When iridium-193 Mössbauer spectra of Sr2IrPt3Ga4 (P-4m2) is calculated with r²SCAN, the δ_IS (Ir, rel. to Ir metal) is -0.30 mm/s.